DFT results

Compound & Symmetry & Method & Néel temperature T$_{N}$ [K] & Mean-field critical temperature [K] & Curie–Weiss temperature [K] & Magnon bandwidth [meV] & Largest spin-wave velocity [km/s] \\
\hline
InTiVCl$_{6}$ & C2/c & r²SCAN+U+rVV10 & 10 & 30 & 10 & 19 & 1.5 \\